Simulation summary

Li₂TaNbO₆ (R3), Ti_Nb center by r2SCAN with HSE06 band edges → number of unpaired spins in charge state +3 0.00, number of unpaired spins in charge state +2 1, number of unpaired spins in charge state +1 0.00, number of unpaired spins in charge state -1 0.00
pyrochlore scandium disilicate, Ni_Sc center by r2SCAN with HSE06 band edges → number of unpaired spins in charge state -1 2, number of unpaired spins in charge state -2 1
calcium titanate-type magnesium aluminate, Cr_Mg center by r2SCAN with HSE06 band edges → number of unpaired spins in charge state +3 1, number of unpaired spins in charge state +2 2, number of unpaired spins in charge state +1 3, number of unpaired spins in charge state 0 4, number of unpaired spins in charge state -1 5
Zn₂VN₃ (Cmc2₁), N_Zn center by r2SCAN with HSE06 band edges → number of unpaired spins in charge state +3 0.00, number of unpaired spins in charge state +1 0.00, number of unpaired spins in charge state 0 1, number of unpaired spins in charge state -1 0.00
stibnite antimony trisulfide (Pnma), Cr_Sb center, site 4c at 0.35 0.25 0.96 by r2SCAN+rVV10 with HSE06 band edges → number of unpaired spins in charge state 0 3, number of unpaired spins in charge state -1 4
Li₂ScIO₆ (R3), Mg_Sc center by r2SCAN with HSE06 band edges (remark: further charges may be stable) → number of unpaired spins in charge state 0 1, number of unpaired spins in charge state -1 0.00
cristobalite-like germanium diselenide (I-42d), V_Se center by r2SCAN+rVV10 with HSE06 band edges → number of unpaired spins in charge state +2 0.00, number of unpaired spins in charge state 0 0.00, number of unpaired spins in charge state -1 1, number of unpaired spins in charge state -2 0.00
Cu₂MgTiS₄ (I-42m), Ti_Mg center by r2SCAN with HSE06 band edges → number of unpaired spins in charge state +2 0.00, number of unpaired spins in charge state +1 1, number of unpaired spins in charge state 0 2, number of unpaired spins in charge state -1 3
Zn₂Si₂SbAs₃ (C2), Si_Zn center by r2SCAN with HSE06 band edges (remark: further charges may be stable) → number of unpaired spins in charge state +2 0.00, number of unpaired spins in charge state +1 1, number of unpaired spins in charge state 0 0.00
BaAl₂O(BO₃)₂ (R32), Si_B center by r2SCAN with HSE06 band edges → number of unpaired spins in charge state +1 0.00, number of unpaired spins in charge state 0 1, number of unpaired spins in charge state -1 0.00
LiCaYBr6 (P-31c), Li on Ca's site by r2SCAN+rVV10 with HSE06 band edges (remark: further charges may be stable) → number of unpaired spins in charge state 0 1, number of unpaired spins in charge state -1 0.00
MgCd4S5 (R3m), interstitial S by r2SCAN+rVV10 with HSE06 band edges → number of unpaired spins in charge state +1 1, number of unpaired spins in charge state 0 0.00
Ba₂CaPd₃O₆ (Fmmm), N_O center, site 16m at 0 0.12 0.19 by r2SCAN with HSE06 band edges → number of unpaired spins in charge state 0 1, number of unpaired spins in charge state -1 0.00
Ba₃P₂Se₈ (P2₁/c), Mn_Ba center, site 4e at 0.42 0.52 0.33 by r2SCAN+rVV10 with HSE06 band edges → number of unpaired spins in charge state +1 4, number of unpaired spins in charge state 0 5, number of unpaired spins in charge state -1 4
SnPO3F (P21/c), O on F's site by r2SCAN+rVV10 with HSE06 band edges → number of unpaired spins in charge state +1 0.00, number of unpaired spins in charge state 0 1, number of unpaired spins in charge state -1 0.00
Sr3ZnPtO6 (R-3c), Zn on Pt's site by r2SCAN with HSE06 band edges (remark: further charges may be stable) → number of unpaired spins in charge state -1 1, number of unpaired spins in charge state -2 0.00
powellite (calcium molybdate), Hᵢ center by r2SCAN with HSE06 band edges → number of unpaired spins in charge state +1 0.00, number of unpaired spins in charge state 0 1, number of unpaired spins in charge state -1 0.00
lead uranate (PbUO₄) (Pbcm), Cl_O center, site 8e at 0.3 0.09 0.58 by r2SCAN with HSE06 band edges → number of unpaired spins in charge state +1 0.00, number of unpaired spins in charge state 0 1
MgHgS₂ (P3m1), S_Hg center by r2SCAN with HSE06 band edges (remark: further charges may be stable) → number of unpaired spins in charge state +2 0.00, number of unpaired spins in charge state +1 1, number of unpaired spins in charge state 0 0.00, number of unpaired spins in charge state -2 0.00
Al₂CS (I-42d), B_C center by r2SCAN with HSE06 band edges → number of unpaired spins in charge state +2 3, number of unpaired spins in charge state +1 2, number of unpaired spins in charge state 0 1, number of unpaired spins in charge state -1 0.00
LiNbO3-type lithium tantalate, Ti_Li center by r2SCAN with HSE06 band edges → number of unpaired spins in charge state +3 0.00, number of unpaired spins in charge state +2 1, number of unpaired spins in charge state 0 3, number of unpaired spins in charge state -1 0.00
akimotoite (magnesium metasilicate), Li_Mg center by r2SCAN with HSE06 band edges (remark: further charges may be stable) → number of unpaired spins in charge state 0 1, number of unpaired spins in charge state -1 0.00
InGeS3 (P-31m), P on S's site by r2SCAN+rVV10 with HSE06 band edges → number of unpaired spins in charge state +1 0.00, number of unpaired spins in charge state 0 1, number of unpaired spins in charge state -1 0.00
monoclinic gallium oxide, B_Ga center, site 4i at 0.09 0 0.29 by r2SCAN with HSE06 band edges → number of unpaired spins in charge state +1 1, number of unpaired spins in charge state 0 0.00
LiCa₇Ge₃H₃ (Pnma), Co_Li center by r2SCAN with HSE06 band edges (remark: further charges may be stable) → number of unpaired spins in charge state 0 2, number of unpaired spins in charge state -1 1
La₃Ga₅SnO₁₄ (P321), N_O center, site 6g at 0.08 0.23 0.76 by r2SCAN with HSE06 band edges (remark: By its imaginary polar vibration the perfect crystal would distort at 0 K, and these numbers are for the undistorted form) → number of unpaired spins in charge state +3 0.00, number of unpaired spins in charge state +2 1, number of unpaired spins in charge state +1 0.00, number of unpaired spins in charge state 0 1, number of unpaired spins in charge state -1 0.00
Zn₄P₆N₁₂S (I-43m), As_S center by r2SCAN with HSE06 band edges → number of unpaired spins in charge state +2 3, number of unpaired spins in charge state +1 2, number of unpaired spins in charge state 0 1, number of unpaired spins in charge state -1 0.00
neodymium iodate (Nd(IO₃)₃) (P2₁/c), Oᵢ center by r2SCAN with HSE06 band edges → number of unpaired spins in charge state +2 2, number of unpaired spins in charge state +1 1, number of unpaired spins in charge state 0 0.00, number of unpaired spins in charge state -2 0.00
cubic yttrium oxide (Ia-3), Sr_Y center, site 8a at 0 0 0 by r2SCAN with HSE06 band edges (remark: further charges may be stable) → number of unpaired spins in charge state 0 1, number of unpaired spins in charge state -1 0.00
Mg2SnSiP4 (I-4), Ni on Sn's site by r2SCAN with HSE06 band edges → number of unpaired spins in charge state +2 0.00, number of unpaired spins in charge state +1 1, number of unpaired spins in charge state 0 2, number of unpaired spins in charge state -1 3, number of unpaired spins in charge state -2 2
Ge₄SeS₃ (P-1), N_Se center by r2SCAN+rVV10 with HSE06 band edges (remark: further charges may be stable) → number of unpaired spins in charge state 0 1, number of unpaired spins in charge state -1 0.00
HoMoB4 (Pbam), Mo vacancy by r2SCAN with HSE06 band edges (remark: further charges may be stable) → number of unpaired spins in charge state -1 1, number of unpaired spins in charge state -2 0.00